First-principles data

DFT (r2SCAN) gives IrMnNiSnV$_4$ in Pmmm a ΔE$_f$ of -0.27 eV atom⁻¹. r2SCAN shifted to the HSE06 gap predicts that K2Be2Si6O15 in Cmc21 has a static refractive index n(0) of 1.52, an optical permittivity ε$_{opt}$ of 2.30, an optical constant n at 589 nm of 1.52, a birefringence Δn at long wavelengths of 0.002, a Δn at 589 nm of 0.003 and an Abbe's number of 86. DFT (r2SCAN) predicts that CaNiSn$_3$ in I4mm has an elastic stiffness constant C$_{11}$ of 92.5 GPa, an elastic stiffness constant C$_{12}$ of 54.3 GPa, an elastic stiffness constant C$_{13}$ of 52.6 GPa, an elastic stiffness constant C$_{33}$ of 99.6 GPa, an elastic stiffness constant C$_{44}$ of 15.2 GPa and an elastic stiffness constant C$_{66}$ of 28.3 GPa. DFT (r2SCAN) predicts that NiSi in Pmmn (at 600 K) has a median mean free path of heat carriers of 10 nm, a median heat-carrier speed of 3.8 km/s and a median heat-carrier lifetime of 2.5 ps. r2SCAN+rVV10 gives Rb2Pm2US6 in C2/m (remark: 4f levels left out) an energy above the convex hull of 21 meV/atom, a density of 4.38 g cm⁻³ and a non-4f contribution to the total magnetic moment of 0.00 μB per formula unit. DFT (r2SCAN) predicts that Na$_4$P$_4$Ra$_3$ in Immm has an E$_g$ (r2SCAN, no SOC) of 0.62 eV. r2SCAN+rVV10 predicts that monoclinic Cs(NH3)2Cl in C2/c, no. 15 has a calculated VBM–CBM gap of 4.98 eV. MS0 predicts that the (010) surface of Ag2SiTe3 in Cc (6.6 Å film) has a valence band maximum below the vacuum level of 5.25 eV. DFT (r2SCAN) gives CaGa$_3$Sc$_2$ in P4/mmm (remark: metallic, and in good metals electrons carry most of the heat) a bulk modulus divided by modulus of rigidity of 1.97, a longitudinal acoustic velocity of 4.85 km/s, a speed of sound (transverse waves) of 2.67 km/s, an average sound velocity of 2.97 km/s, a T$_{Debye}$ of 324 K and a minimum lattice thermal conductivity κ$_{min}$ of 0.76 W/(m·K). r2SCAN+rVV10 predicts that a-Zr$_{0.57}$Ta$_{0.43}$O$_{2.215}$ (remark: a learned potential made the glass) has an average BEC of O of -2.53 e, an average BEC of Ta of 5.95 e and an average BEC of Zr of 5.33 e. r2SCAN with HSE06 band edges predicts that a K dopant on a Ba site in BaMoO$_6$Se in P2$_1$/c has an emission linewidth at 300 K for electron capture by the 0 charge state of 0.72 eV. When AlAs (F-43m) is measured, the thermal conductivity is 0.9 W/(cm K) (300 K, lattice part). DFT (r2SCAN) predicts that NiAs-type AlAs (at 300 K) (remark: metallic, and in good metals electrons carry most of the heat; the lattice part leaves out scattering by electrons, so may be too high) has an electronic thermal conductivity from the Wiedemann–Franz law at 300 K of 19 W/(m·K), a κ$_L$ of 4.5 W/(m·K), an isotope-pure lattice thermal conductivity (LTC) of 4.5 W/(m·K), a lattice thermal conductivity κ$_L$ for 100 nm grains of 3.7 W/(m·K), a lattice contribution to the thermal diffusivity of 2.1 mm²/s, an isochoric volumetric heat capacity of 2.13 MJ/(m³ K) and a C$_v$-weighted anharmonic phonon linewidth as % of frequency of 4.6. r2SCAN+rVV10 predicts that C$_8$H$_6$CrO$_3$ in P2$_1$/c has a m$_h$* (∥ b) of 16 m_e and a hole effective mass at 13° from the normal to the bc plane of 28 m_e. DFT (r2SCAN) predicts that Ag2CdSiS4 in I-42m has a conduction-band effective mass of 0.21 m_e. DFT (r2SCAN) predicts that Mg7Si8O22F2 in Pnnm has a calculated smallest direct gap of 5.81 eV. DFT (r2SCAN) predicts that GaLaNiPd in P$\bar{3}$m1 has a principal EFG component V$_{zz}$ at the La site of -8.05 ×10²¹ V/m², an EFG asymmetry parameter η at the La site of 0.00, a La quadrupolar coupling magnitude of 40.1 MHz, a maximum lanthanum nuclear quadrupole resonance (NQR) frequency of 8.59 MHz, a principal EFG component V$_{zz}$ at the Ni site of 6.61 ×10²¹ V/m² and an EFG asymmetry parameter η at the Ni site of 0.00.